Calculated properties

At the r2SCAN level, SrMgPt₂In (I-4m2) shows a CIE 1976 lightness of 76, a CIELAB red-green coordinate a* of 5, a CIE b* of 3 and a C* (CIELAB color) of 6.